r²SCAN+rVV10 predicts that cubic zirconium nitride (100) on top of α-CdP2(010) (remark: this method failed a lab check: work of separation) has a work of separation of 1.22 J/m².
r²SCAN+rVV10 gives bcc chromium(111) on top of orthorhombic Ag2BaSnSe4(010) (remark: this method failed a lab check: work of separation) a work of separation of 2.18 J/m².
r²SCAN+rVV10 predicts that P-3c1 Mg4Nb2O9(0001) on Pnma BaSi2O5(100) has a work of separation of 1.29 J/m², a shortest distance across of 2.01 Å and an interface dipole of 1.97 eV.